Crystal	System	Method	Remark	Site-to-site standard deviation of the ε(-1/-2) transition level relative to the valence band maximum [eV]
amorphous LaAlO3	electrons trapped by the film itself	HSE06	this method failed its lab check; a learned potential made the glass; often metastable	0.33